Computed values

crystal & space group & functional & min. optical phonon freq. at Γ (imag. as negative) [cm^-1] \\
\hline
Mo$_3$Ru$_2$Ni & P-6m2, hexagonal & PET-OMat-S (machine-learned potential) & 61.28 \\